Calculated properties

| crystal | space group | functional | remark | result |
|---|---|---|---|---|
| trigonal Se | P3221 | r2SCAN+D3(BJ) | - | cell volume (3 atoms) 81.03 Å³ |
| monoclinic Bi2Rh | P21/c, #14 | r2SCAN+rVV10 | - | cell volume V (12 atoms) 292.9 Å³ |
| tetragonal In2CuAgS4 | I-42m, #121 | HSE06 hybrid DFT | - | volume of the unit cell 368.5 Å³; number of formula units Z 2 |
| orthorhombic NaK2P | Cmcm, #63 | MS1 | - | unit cell volume (16 atoms) 494.2 Å³; volume per atom 30.89 Å³ |
| tavorite-type FeSO5H | - | r2SCAN+U | - | conventional cell volume 341.1 Å³; number of formula units Z 4; volume per atom 10.66 Å³ |
| fcc Ir | - | SCAN | - | unit cell volume (4 atoms) 55.20 Å³ |
| monoclinic Cu2Sr4O7 | P21/c, #14 | r2SCAN+U | - | unit-cell volume 360.6 Å³; number of formula units Z 2 |
| orthorhombic TiPO4 | Cmcm, #63 | DFT (PBEsol) | - | unit cell volume (24 atoms) 254.9 Å³ |
| rhombohedral Zn2KBO3F2 | R32, #155 | DFT (PBEsol) | doubtful | cell volume V (hexagonal axes) 431.6 Å³; number of atoms in the cell 27 |
| hexagonal LaCl3 | P63/m | DFT (PBEsol) | - | conventional cell volume 206.1 Å³; number of formula units Z 2 |
| orthorhombic Ag4Sr2Te3S | Amm2, #38 | HSE06 hybrid DFT | - | unit cell volume (20 atoms) 530.5 Å³ |
| NaLiIn2Te4 | I-4 | DFT (PBEsol) | - | cell volume (16 atoms) 563.8 Å³; volume per atom 35.24 Å³ |
| monoclinic FeLi3SiO5 | C2, #5 | PBE+U | - | unit-cell volume (Z = 4) 337.6 Å³ |
| monoclinic Sr2AsBr | C2/m, #12 | PET-OMat-S+D3(BJ) (machine-learned potential) | - | unit cell volume (Z = 2) 258.0 Å³ |
| monoclinic Ta3C | P21/m, #11 | r2SCAN meta-GGA | - | conventional cell volume (Z = 20) 1193 Å³ |
| monoclinic Cs2Se | P21/c, #14 | PBE+D3(BJ) | - | cell volume V (12 atoms) 521.0 Å³ |
| scheelite-type ZrGeO4 | - | PET-MAD-S 1.6 (machine-learned potential) | - | conventional cell volume 251.1 Å³; number of formula units Z 4; volume per atom 10.46 Å³ |
| Cs2CdHgF6 | Fm-3m | PBE+SOC | - | conventional cell volume 777.4 Å³; number of atoms in the cell 40 |
| hcp Hf | - | DFT (PBE) | - | volume of the conventional unit cell 44.91 Å³; number of atoms in the cell 2 |
| HfSi2CGe2 | Imm2 | DFT (PBEsol) | - | unit cell volume 219.6 Å³; number of atoms in the cell 12 |
| ZrAs3 | P21/m | r2SCAN+D4 | - | unit cell volume 1600 Å³; number of atoms in the cell 80 |
| trigonal Hf2S | P-3m1, #164 | PET-OMAD-S (machine-learned potential) | - | unit cell volume (Z = 1) 56.43 Å³ |
| tetragonal Bi2SnGa2 | I4/mmm, #139 | r2SCAN meta-GGA | - | unit-cell volume (10 atoms) 262.3 Å³ |
| orthorhombic NiMn | Amm2, #38 | optB88-vdW | - | unit-cell volume 44.86 Å³; number of atoms in the cell 4 |